| crystal | symmetry | case | method | remark | result |
|---|---|---|---|---|---|
| cubic Ba2MgO6Te | Fm-3m, cubic | holes in the valence band | HSE06 + SOC | - | thermopower S with 1e+18 carriers/cm³ at 900 K 847 μV/K; thermopower S with 1e+19 carriers/cm³ at 900 K 649 μV/K; thermopower S with 1e+20 carriers/cm³ at 900 K 451 μV/K; thermopower S with 1e+21 carriers/cm³ at 900 K 253 μV/K |
| monoclinic Na3Ni2GaO6 (sodium nickel gallium oxide) | C2/m, monoclinic | - | r2SCAN+U | - | magnetization M 0.00 μB/atom |
| monoclinic C8H7BrO4 | P21/c, monoclinic | - | r2SCAN+rVV10 | - | mean atomic volume 10.4 A^3/atom |
| rhombohedral Rb3Ho3US8 (rubidium holmium uranium sulfide) | R-3m, rhombohedral | - | r2SCAN+rVV10 | 4f levels left out | E_hull 9 meV atom⁻¹; crystallographic density D_x 4.86 g cm⁻³; M_tot (excl. 4f) 0.00 μB per formula unit |
| monoclinic Ba2HfS4 (barium hafnium sulfide) | P21/m, monoclinic | - | r2SCAN+rVV10 | - | E_hull 100 meV atom⁻¹; cohesive energy E_c 5.51 eV per atom; crystallographic density D_x 4.64 g cm⁻³; formation enthalpy with spin-orbit coupling -2.161 eV per atom |
| tetragonal LaCo2P2 (lanthanum cobalt phosphide) | P4/nmm, tetragonal | - | r2SCAN meta-GGA | - | average QTAIM atomic volume of La 18.7 Å³; average QTAIM atomic volume of Co 11.9 Å³; average QTAIM atomic volume of P 16.4 Å³ |
| Sc3FeO | Pm-3m | - | DFT (PBEsol) | without LO-TO splitting | highest-frequency Γ mode without LO–TO splitting 494 cm^-1 |
| monoclinic CaMg2F6 (calcium magnesium fluoride) | C2/m, monoclinic | - | r2SCAN meta-GGA | - | maximum phonon wavenumber 623 cm^-1; highest zone-center longitudinal optical phonon frequency 623 cm^-1; centroid of the phonon DOS 298 cm^-1; first-moment Debye temperature 571 K; maximum phonon gap width Δω_max 0 cm^-1; phonon zero-point energy E_ZP 55.4 meV atom⁻¹ |
| cubic Ru3Ge (ruthenium germanide) | Fm-3m, cubic | - | WC | - | enthalpy of formation 0.18 eV per atom |
| orthorhombic TaNbPt intermetallic | Fmm2, orthorhombic | - | r2SCAN meta-GGA | - | nearest-neighbour Ta–Pt distance 2.78 Å; smallest niobium–niobium separation d_min 2.81 Å |
| Na3Cd2CoO6 | C2/m | - | r2SCAN+U | - | enthalpy of formation -1.31 eV per atom |
| tetragonal ScMg4Pt5 intermetallic | P4/mmm, tetragonal | - | r2SCAN meta-GGA | - | imaginary dielectric function ε_2 (interband only) at 0.5 eV 58; imaginary dielectric function ε_2 (interband only) at 0.75 eV 36; imaginary dielectric function ε_2 (interband only) at 1 eV 27; imaginary dielectric function ε_2 (interband only) at 1.25 eV 25; imaginary dielectric function ε_2 (interband only) at 1.5 eV 22; imaginary dielectric function ε_2 (interband only) at 2 eV 15 |
| CsBeAsO4 | Pna21 | - | r2SCAN meta-GGA | - | Cs 5p PDOS per atom integrated over occupied states 5.9; barycentre of the filled part of the Cs 5p band referenced to the valence band edge E_v -6.00 eV; As 4s PDOS per atom integrated over occupied states 0.5; barycentre of the filled part of the As 4s band referenced to the valence band edge E_v -8.50 eV; As 4p PDOS per atom integrated over occupied states 1.2; barycentre of the filled part of the As 4p band referenced to the valence band edge E_v -4.69 eV |
| tetragonal As3Li3MgMn4Si | P4mm, tetragonal | - | r2SCAN meta-GGA | - | mean atomic volume 17.2 A^3/atom |
| orthorhombic stannous oxide | Pca21, orthorhombic | holes in the valence band | r2SCAN + SOC | - | thermopower S with 1e+18 carriers/cm³ at 300 K 542 μV/K; thermopower S with 1e+19 carriers/cm³ at 300 K 346 μV/K; thermopower S with 1e+20 carriers/cm³ at 300 K 164 μV/K; thermopower S with 1e+21 carriers/cm³ at 300 K 42 μV/K |
| KMo2O2Cl7 | C2/c | - | r2SCAN+U+rVV10 | - | absolute value of the nuclear quadrupole coupling constant of molybdenum 6.22 MHz; highest nuclear quadrupole resonance frequency of molybdenum 1.78 MHz; oxygen electric field gradient (V_zz) -2.83 ×10²¹ V/m²; (V_xx − V_yy)/V_zz at the O site 0.41; absolute value of the nuclear quadrupole coupling constant of oxygen 1.75 MHz; highest nuclear quadrupole resonance frequency of oxygen 0.509 MHz |
| triclinic C22H28Cl6O2Sn2 | P-1, triclinic | - | r2SCAN + SOC | - | valence-band spin splitting 0.00 meV; linear-in-k valence-band spin-splitting parameter 0.00 eV Å; conduction-band spin splitting 0.00 meV; conduction-band spin-splitting coefficient α 0.00 eV Å |
| tetragonal Pd6AgBi intermetallic | P4/mmm, tetragonal | - | r2SCAN meta-GGA | - | smallest palladium–palladium separation d_min 2.79 Å; nearest-neighbour Pd–Ag distance 2.82 Å; nearest-neighbour Pd–Bi distance 2.82 Å |
| monoclinic Fe2Cr3O12 (iron chromium oxide) | P21/c, monoclinic | using the Fe2Se3O12 cell parameters | CHGNet 0.3.0 (machine-learned potential) | without LO-TO splitting | highest-frequency Γ mode without LO–TO splitting 817 cm^-1 |
| cubic In3GaO6 (indium gallium oxide) | Ia-3, cubic | (111) surface | r2SCAN meta-GGA | - | E_surf 0.96 J m-2 |
| hexagonal MoS4Se2W2 | P-6m2, hexagonal | Mn(W), growth conditions giving the lowest defect formation energy | r2SCAN+rVV10 with HSE06 band edges | - | formation energy at the VBM for charge state +1 1.79 eV; formation energy at the VBM for charge state 0 1.90 eV; formation energy at the VBM for charge state -1 2.82 eV |
| 6H-barium ruthenate | - | for T = 300 K | r2SCAN meta-GGA | - | frequency at which the normalised accumulated lattice thermal conductivity reaches 50% 58 cm^-1; frequency at which the normalised accumulated lattice thermal conductivity reaches 90% 197 cm^-1 |
| monoclinic As4La5Te | C2/m, monoclinic | - | r2SCAN+rVV10 | - | Fermi-level density of states g(E_F) in the presence of SOC 0.25 per eV per atom |
| tetragonal Ba2Se3 (barium selenide) | I41md, tetragonal | - | r2SCAN+rVV10 | - | mean atomic volume 31.7 A^3/atom |
| tetragonal Al2AsP | P-4m2, tetragonal | uniaxially strained by +1.2% along [001] | r2SCAN meta-GGA | - | ΔE vs. the undeformed cell 0.857 meV atom⁻¹; uniaxial stress σ (positive in tension) 1.080 GPa |
| cubic MgZnCo4S8 (magnesium zinc cobalt sulfide) | F-43m, cubic | Cu(i)^0, 28 atoms per supercell | r2SCAN meta-GGA | - | largest displacement of a host atom 0.327 Å |
| a-Si0.8Sn0.2O2/4H-SiC heterojunction | - | - | r2SCAN with hybrid band edges | a learned potential made the glass; this method failed a lab check: barrier for electrons | electron injection barrier 0.933 eV |
| monoclinic TiIrSe4 (titanium iridium selenide) | C2/m, monoclinic | - | r2SCAN+rVV10 | - | interband ε_2 averaged over 800–2500 nm 14 |
| orthorhombic CaLaPd2Ge4 (calcium lanthanum palladium germanide) | Amm2, orthorhombic | - | r2SCAN meta-GGA | - | modulus of rigidity 30.6 GPa; Young's modulus of elasticity 82.2 GPa; Poisson's ratio ν 0.34; crystallographic density D_x 6.82 g cm⁻³; bulk modulus 85.0 GPa; universal anisotropy factor A_U 0.38 |
| orthorhombic Hf2TiPt3Zn3 intermetallic | Cmcm, orthorhombic | - | r2SCAN, with independent particles | - | film k at 193 nm 2.28; index of refraction of the film at 193 nm 1.84; film thickness required to reach an optical density of 3 at 193 nm 47 nm |
| tetragonal Ti2Ni2AlBi intermetallic | I-42d, tetragonal | Te(Bi), growth conditions giving the lowest defect formation energy | r2SCAN with HSE06 band edges | - | ΔH_f (E_F = E_VBM + E_g/2) 0.17 eV |
| cubic MgNbFeAl intermetallic | F-43m, cubic | using the MgNbRuAl cell parameters | N12 | - | magnetization M 0.00 μB/atom |